First-principles data

With r2SCAN+rVV10, we obtain for amorphous (Ga₂O₃)₀.₅₆₄(In₂O₃)₀.₁₄₅(WO₃)₀.₂₉₁ (remark: a learned potential made the glass) a material density of 5.753 g/cc, an elastic modulus of 88.466 GPa, an avg. CN of cations of 4.760, an average bond length of 1.920 Å and a formation energy of -2.015 eV/atom.
With DFT-PBEsol, we obtain for MgCd2Sn2S5 in R-3m a compression modulus of 73 GPa.